Computed values

Compound & Symmetry & Case & Method & Remark & Result \\
\hline
Rb6O2Se & C2/m & - & r²SCAN+rVV10 & - & electron effective mass 0.41 m0 \\
Ta₃NaRb₂O₉ & P-3m1 & - & MACE-MPA-0 (machine-learned potential) & without LO-TO splitting & ω_max(Γ) 869 cm^-1 \\
PtMn₂O₆ & P321 & - & r²SCAN+U & - & Pugh's ductility index (B/G) 1.83; longitudinal elastic wave velocity (vl) 7.12 km s⁻¹; transverse speed of sound 4.00 km s⁻¹; Debye-averaged speed of sound 4.45 km s⁻¹; Debye temperature θD 623 K; κph,min 1.9 W/(m K) \\
HoTlRb₂F₆ & I4/m & - & r2SCAN & - & main component Vzz of the EFG tensor at Rb -6.36 ×10²¹ V/m²; (Vxx − Vyy)/Vzz at the Rb site 0.00; Rb quadrupolar coupling constant CQ (absolute value) 20.5 MHz; highest Rb NQR frequency 10.3 MHz; main component Vzz of the EFG tensor at Tl -1.16 ×10²¹ V/m²; (Vxx − Vyy)/Vzz at the Tl site 0.00 \\
Ag2In2Te3S & C2 & - & PBEsol & - & formation energy per atom -0.26 eV atom⁻¹ \\
C₈H₁₀Mn₃N₈O₁₀ & P2₁/c & - & r²SCAN+rVV10 & - & me*[010] 7.8 m0; effective mass of electrons at an angle of 23° to [101] 12 m0; effective mass of electrons at an angle of 7° to [10−1] 26 m0 \\
TlS2Cl4 & P1 & - & r²SCAN+rVV10 & - & average QTAIM atomic volume of Tl 26.5 Å^3; average QTAIM atomic volume of S 24.5 Å^3; average QTAIM atomic volume of Cl 31.3 Å^3 \\
Cd₂P₂Se₆ & R-3 & - & r²SCAN+rVV10 & - & max. phonon frequency 464 cm^-1; first moment of the normalized phonon density of states 175 cm^-1; Debye temp. (from avg. phonon frequency) 336 K; largest gap in the phonon spectrum 117 cm^-1; ZPE 32.5 meV per atom; constant-volume specific heat capacity at 298 K 0.302 J/g·K \\
In2O3 & - & Ni migration by the interstitial mechanism, bixbyite, charge +2, unpaired electrons: 2 & RPA+ on r²SCAN's orbitals & this method missed its lab check & migration barrier in all three dimensions 1.23 eV \\
zinc-blende InP & F-43m & Be on In's site next to C on P's site & HSE06 & - & Eb (EF = Ev + Eg/2, positive = bound) -0.63 eV; Eb (n-type limit, EF = Ec, positive = bound) -0.63 eV; Eb (neutral defects, positive = bound) -0.17 eV \\
BaZn2(PO4)2 & P21/c & N on O's site, site 4e at 0.23 0.08 0.8, in the growth that favours it most & r²SCAN with HSE06 band edges & - & ΔEf(q = +1) with the Fermi energy at the VBM 1.35 eV; ΔEf(q = 0) with the Fermi energy at the VBM 2.47 eV; ΔEf(q = -1) with the Fermi energy at the VBM 5.36 eV \\
AlAg₃Mg₂ & Cmmm & - & r2SCAN & - & average QTAIM charge of Mg 1.57 e; average QTAIM charge of Ag -1.38 e; average QTAIM charge of Al 1.00 e \\
Mg6SnAl & P4/mmm & - & HSEsol & - & calculated VBM–CBM gap 0.00 eV \\
GaLa₃Se₆ & Cmc2₁ & - & r²SCAN+rVV10 shifted to the HSE06 gap & - & n (E ∥ a, λ = 589 nm) 2.78; refractive index for 589 nm light polarised parallel to the b-axis 2.73; c-axis refractive index at 589 nm 2.81 \\
Y2MoSiO8 & I-4 & electrons & HSE06 + spin-orbit coupling & - & Seebeck coefficient S at room temperature and doping concentration 1e+18 cm⁻³ -679 μV/K; Seebeck coefficient S at room temperature and doping concentration 1e+19 cm⁻³ -481 μV/K; Seebeck coefficient S at room temperature and doping concentration 1e+20 cm⁻³ -283 μV/K; Seebeck coefficient S at room temperature and doping concentration 1e+21 cm⁻³ -94 μV/K \\
OsBiO₄ & Cmcm & double counting: following, kelvin: 600 & r²SCAN+DMFT at 600 K, paramagnetic & - & gap in the paramagnetic DMFT spectral function 0.0 eV \\
film of trigonal Sb₂Te(0001) on hexagonal CdS(11-20) & - & - & r²SCAN+rVV10 with HSE06 band edges & this method failed a lab check: a barrier's change between two metals on one substrate & electron injection barrier 0.52 eV; hole injection barrier 1.67 eV \\
Sn₂In₃CoY₃ & P-62m & - & r2SCAN & - & ρλ along the worst axis 47.0 ×10⁻¹⁶ Ω m² \\
Hf4InN & P2/m & - & r2SCAN & - & minimum anti-site pair energy 0.81 eV \\
Np₂InK₃S₆ & C2/m & - & r²SCAN+rVV10 & - & 300 K effective density of valence-band states NV 7.8e+19 cm^-3; ΔE to next VB (same spin) 0.00 eV; absolute VBM↑–VBM↓ separation 2.14 eV \\
Zr2CuSn & P4/mmm & on the lattice of Ti2CuSn & PBEsol & - & density of states within about 0.2 eV of the Fermi energy 0.845 states/eV per atom; isotropically averaged Drude plasma energy 5.215 eV; in-plane Drude plasma frequency 5.712 eV; bare c-axis plasma frequency ωp,c 4.041 eV; ⟨ρλ⟩ (orientational average) 8.767 10⁻¹⁶ Ω m²; ρλ figure of merit for basal-plane transport 7.844 10⁻¹⁶ Ω m² \\
AgYCaTe₃ & Cmcm & - & r²SCAN+rVV10 shifted to the HSE06 gap & - & zero-frequency electronic refractive index 2.92; optical dielectric constant 8.55; n(589 nm) 3.36; birefringence Δn at long wavelengths 0.058; birefringence at a wavelength of 589 nm 0.162; photon energy at which the direct absorption coefficient reaches 1 μm⁻¹ 1.70 eV \\
Ir₃Co₅ & Cmmm & - & r2SCAN & - & bulk modulus 240 GPa \\
K₂RbOI & P4/mmm & - & r²SCAN+rVV10 & - & electron DOS effective mass 0.35 m0; effective density of states in the conduction band at room temperature 5.2e+18 cm^-3; E_CB2 − E_CB1 0.62 eV; effective mass of holes 1.4 m0; DOS effective mass m*_DOS (holes) 2.7 m0; 300 K effective density of valence-band states NV 1.1e+20 cm^-3 \\